r2SCAN meta-GGA predicts that tetragonal SrMgSn [P4/nmm] has a unit-cell volume of 181.6 Å³ and a number of atoms in the cell of 6.

r2SCAN meta-GGA predicts that tetragonal ScPd2 [I4/mmm] has a unit-cell volume of 100.1 Å³ and a number of formula units Z of 2.